La6In2N (Fm-3m, no. 225) / GGA-PBEsol / unit cell volume (Z = 4) 1028 Å³